Computed values

Q: What does DFT (r2SCAN) give for Ga2GeV12S24 (Imm2)?
A: The magnetic moment is 0.26 μB/atom.